Formula, Space group, Method, Result
TaNbN, P-3m1, MACE-MPA-0 (machine-learned potential), volume of the conventional unit cell (6 atoms) 80.19 Å³
NiB, "Cmcm, No. 63", TM, volume of the unit cell 62.73 Å³; number of formula units Z 4
ZnCd4S2Se3, "R3m, No. 160", Stillinger-Weber (force field), unit cell volume (hexagonal axes) 761.9 Å³; number of formula units Z 3
Mn3Co4Al, "Cmcm, No. 63", PBEsol, volume of the unit cell (32 atoms) 354.6 Å³
CrTi2Te4, C2/m, r2SCAN, cell volume V (14 atoms) 354.6 Å³
Ag2GeTeO6, "R3, No. 146", r2SCAN, unit cell volume (hexagonal axes) 386.1 Å³; number of formula units Z 3; volume per atom 12.87 Å³
Mg6SnO8, "Fm-3m, No. 225", r²SCAN+rVV10, unit cell volume (Z = 4) 617.2 Å³
pyrochlore Bi2Sn2O7, -, PET-OMAD-S (machine-learned potential), conventional cell volume 1197 Å³; number of formula units Z 8; volume per atom 13.61 Å³